First-principles data

cubic GaP; RPBE+D3; volume of the unit cell 164.8 Å³; number of formula units Z 4; volume per atom 20.60 Å³
In2Sc3N5 in C2/m, no. 12; PET-OMAD-S (machine-learned potential); volume of the unit cell 234.3 Å³; number of atoms in the cell 20; volume per atom 11.71 Å³
La2Ni3ZnSb4 in P-4m2; r2SCAN; unit cell volume (10 atoms) 209.6 Å³
NaCrSe2 in R-3m; PBE; cell volume (hexagonal axes, 12 atoms) 252.6 Å³; volume per atom 21.05 Å³
GaRhS in Pmn21, no. 31; r2SCAN; unit cell volume 97.37 Å³; number of atoms in the cell 6
Al3Zr5C in P63/mcm, no. 193; r2SCAN; cell volume (Z = 2) 337.1 Å³; volume per atom 18.73 Å³
C16H20Cu2MgN2O22 in P-1, no. 2; r2SCAN+rVV10; conventional cell volume (63 atoms) 565.7 Å³; volume per atom 8.980 Å³
LiSrAs in P4/nmm; r2SCAN; unit cell volume (6 atoms) 140.1 Å³
CaO2 in C2/c; r2SCAN; cell volume (Z = 4) 151.8 Å³
Zr6N in P-31m, no. 162; PBEsol; unit cell volume (Z = 1) 139.6 Å³
As9SeS5 in Cm; rev-vdW-DF2; cell volume (Z = 2) 623.0 Å³
Mg2Ti4O9 in P-3c1; r2SCAN+U; unit-cell volume 309.0 Å³; number of atoms in the cell 30
cubic BaSnO3 in Pm-3m; PBEsol; cell volume V 70.19 Å³; number of formula units Z 1
Os2W2LaB4 in P-4, no. 81; PBE; volume of the unit cell (Z = 2) 243.7 Å³
HfScMgRb3O6 in P-6c2, no. 188; r2SCAN+rVV10; cell volume 345.1 Å³; number of atoms in the cell 24
WLuB4 in Cmmm, no. 65; r2SCAN; volume of the unit cell 246.2 Å³; number of atoms in the cell 24